Computed values

HSE06 predicts that the (311) surface of GeNi4O8Ti (space group No. 216) (half a layer of Ni termination above 4 O and Ge, from the bulk band edges) has a surface ionization potential (IP) of 7.3 eV. SCAN gives Mo2NbTi (space group No. 225) a calculated electronic band gap of 0.0 eV.